First-principles data

PBEsol, harmonic, at constant volume run on LaTh3N4 in Cmmm, element: Th finished: constant-volume heat capacity at 298 K (PBEsol, harmonic approximation) = 178.4 J/(mol K)
PBEsol, harmonic, at constant volume run on CaNi₂O₄ in Pnma, No. 62 finished: constant-volume heat capacity at 298 K (PBEsol, harmonic approximation) = 137.9 J/(mol K)
PBEsol, harmonic, at constant volume run on zinc-blende GeSi in F-43m finished: constant-volume heat capacity at 298 K (PBEsol, harmonic approximation) = 43.0 J/(mol K)
PBEsol, harmonic, at constant volume run on La₂Ga₂Si in Cmcm, No. 63 finished: constant-volume heat capacity at 298 K (PBEsol, harmonic approximation) = 118.5 J/(mol K)
PBEsol, harmonic, at constant volume run on rock-salt baria (BaO) in Fm-3m, No. 225 finished: constant-volume heat capacity at 298 K (PBEsol, harmonic approximation) = 47.2 J/(mol K); vs measured: heat capacity 11.34 cal/(mol K) (298 K)
PBEsol, harmonic, at constant volume run on Sr₂Cd₆In in P-3m1, No. 164, element: Sr finished: constant-volume heat capacity at 298 K (PBEsol, harmonic approximation) = 220.5 J/(mol K)
PBEsol, harmonic, at constant volume run on ε-tantalum(III) nitride (TaN) in P-62m, No. 189 finished: constant-volume heat capacity at 298 K (PBEsol, harmonic approximation) = 35.8 J/(mol K); vs measured: heat capacity 41 J/(mol K) (ε, hexagonal)
PBEsol, harmonic, at constant volume run on ZrMoP in P4/nmm, No. 129 finished: constant-volume heat capacity at 298 K (PBEsol, harmonic approximation) = 66.9 J/(mol K)
PBEsol, harmonic, at constant volume run on CsCl-type CoBe finished: constant-volume heat capacity at 298 K (PBEsol, harmonic approximation) = 38.2 J/(mol K)
PBEsol, harmonic, at constant volume run on Pr₂MgNiO₆ in R-3, No. 148, element: Ni finished: constant-volume heat capacity at 298 K (PBEsol, harmonic approximation) = 193 J/(mol K)
PBEsol, harmonic, at constant volume run on PbPtTe in P2₁3, No. 198, element: Te finished: constant-volume heat capacity at 298 K (PBEsol, harmonic approximation) = 72.9 J/(mol K)
PBEsol, harmonic, at constant volume run on CsCl-type YCu finished: constant-volume heat capacity at 298 K (PBEsol, harmonic approximation) = 48.6 J/(mol K)
PBEsol, harmonic, at constant volume run on MnNi5As in P4/mmm finished: constant-volume heat capacity at 298 K (PBEsol, harmonic approximation) = 160.3 J/(mol K)
PBEsol, harmonic, at constant volume run on Co₄Be₂Ge₃ in R-3m, No. 166 finished: constant-volume heat capacity at 298 K (PBEsol, harmonic approximation) = 196.2 J/(mol K)
PBEsol, harmonic, at constant volume run on LiCe₄S₅ in I4/m, No. 87, element: Li (remark: relaxed again to a volume 9% smaller than its try's) finished: constant-volume heat capacity at 298 K (PBEsol, harmonic approximation) = 231 J/(mol K)
PBEsol, harmonic, at constant volume run on Sc3SeS2 in Immm finished: constant-volume heat capacity at 298 K (PBEsol, harmonic approximation) = 136.8 J/(mol K)